Computed values

SrAgAsO4 [#63] by WC → volume of the conventional unit cell 422.6 Å³, number of atoms in the cell 28, volume per atom 15.09 Å³
Mn2IrCo2CuAl2 [#42] by SevenNet-0 (machine-learned potential) → unit cell volume (64 atoms) 814.1 Å³
ilmenite cadmium metastannate [#148] by r²SCAN+rVV10 → unit-cell volume (hexagonal axes, Z = 6) 386.0 Å³, volume per atom 12.87 Å³
FrTaCl6 [#15] by rev-vdW-DF2 → cell volume V (32 atoms) 938.2 Å³, volume per atom 29.32 Å³
NbIr2 [#63] by DFT (r2SCAN) → unit cell volume (12 atoms) 183.1 Å³
Bi2CdS4 [#227] by r²SCAN+rVV10 → unit cell volume 1491 Å³, number of formula units Z 8
InScO3 [#12] by SevenNet-0 (machine-learned potential) → unit cell volume (20 atoms) 261.3 Å³
TiVMoCo [#44] by HSEsol → unit-cell volume (8 atoms) 104.2 Å³
NaZn2AlTe4 [#121] by HISS → conventional cell volume 496.8 Å³, number of formula units Z 2
iron tetrafluoride [#65] by r²SCAN+rVV10 (remark: not the ground state; doubtful: two programs disagree under rVV10) → conventional cell volume (10 atoms) 120.4 Å³
BeSiF6 [#148] by DFT (r2SCAN) → cell volume (hexagonal axes) 219.8 Å³, number of atoms in the cell 24, volume per atom 9.160 Å³
SnGeSSe [#31] by vdW-DF3-opt1 → unit cell volume 186.7 Å³, number of formula units Z 2, volume per atom 23.34 Å³
Zr4RuCu [#123] by DFT (r2SCAN) → volume of the conventional unit cell 115.7 Å³, number of formula units Z 1
CoRh3 [Imm2] by DFT (r2SCAN) → cell volume (8 atoms) 105.8 Å³
BeAg2Cl4 [I-42m] by PET-OMAD-S (machine-learned potential) → unit cell volume 346.2 Å³, number of atoms in the cell 14
AlB2-type zirconium diboride by DFT (LDA) → volume of the conventional unit cell 29.58 Å³, number of formula units Z 1
Mg6Tl2N [Fm-3m] by rev-vdW-DF2 → conventional cell volume 698.0 Å³, number of atoms in the cell 36
La4RuAg3 [#123] by DFT (r2SCAN) → volume of the conventional unit cell (8 atoms) 210.3 Å³, volume per atom 26.29 Å³
magnesium polonide [#216] by DFT (LDA) → cell volume V 282.3 Å³, number of atoms in the cell 8
Mg3Hf2Ru [#123] by r²SCAN+SOC → unit cell volume 121.5 Å³, number of atoms in the cell 6, volume per atom 20.25 Å³
WAl3N2 [#44] by DFT (r2SCAN) → unit cell volume (12 atoms) 136.2 Å³
Cs2KRbPt2C4 [Cm] by hybrid DFT (HSE06) → unit cell volume (20 atoms) 554.1 Å³
AlB3N4 [C2/m] by PBE+D3(BJ) → volume of the conventional unit cell (Z = 4) 310.9 Å³
Cs2YGaI6 [#225] by r²SCAN+rVV10 → volume of the conventional unit cell 1824 Å³, number of formula units Z 4